{"formula": "silicon(IV) oxide (SiO2)", "sg": "No. 122", "xc": "r2SCAN", "rigidity modulus [GPa]": 32, "E [GPa]": 67.9, "expt.": "SiO2 (amorphous): Young's modulus 70 GPa (bulk); SiO2 (amorphous, vitreous): shear modulus 31 GPa (298 K)"}
{"formula": "K3OI", "sg": "Pm-3m", "xc": "r2SCAN", "calculated electronic band gap [eV]": 1.65}
{"formula": "gold (Au)", "sg": "No. 225", "case": "at 2 GPa", "xc": "r2SCAN", "ρ(300 K) [μΩ-cm]": 2.6, "expt.": "Au (Fm-3m) at ambient pressure: resistivity 2.4 μΩ cm (bulk value)"}
{"formula": "GeSbO3Br", "sg": "No. 160", "xc": "r2SCAN+rVV10", "net spin moment [Bohr magnetons per atom]": 0.00}
{"formula": "Sr2ScReO6", "sg": "No. 87", "xc": "r2SCAN", "cell volume per atom [Å³/atom]": 12.8}
{"formula": "Y2TlC", "sg": "No. 194", "xc": "r2SCAN+rVV10, from the optical spectrum", "ωp,intra [eV]": 3.17}
{"formula": "Li6Al5H5", "sg": "No. 166", "xc": "r2SCAN+rVV10", "cell volume per atom [Å³/atom]": 11.1}
{"formula": "zinc silicon nitride (ZnSiN2)", "sg": "No. 160", "xc": "PBEsol", "remark": "doubtful", "orientationally averaged electronic relative permittivity εr,∞": 6.024, "orientationally averaged refractive index in the long-wavelength limit": 2.454, "expt.": "ZnSiN2 (Pna21): refractive index 2.205 (film, at 676.4 nm, along c, TE max guided mode, assumed to be n_z)"}